Calculated properties

According to r2SCAN, melilite-type ZnBa2Ge2O7 has a molar heat capacity at constant volume at 50 K of 58 J/(mol K), a molar heat capacity at constant volume at 100 K of 122 J/(mol K), a molar heat capacity at constant volume at 200 K of 196 J/(mol K), a molar heat capacity at constant volume at 298 K of 234 J/(mol K), a molar heat capacity at constant volume at 600 K of 278 J/(mol K) and a molar heat capacity at constant volume at 1000 K of 292 J/(mol K).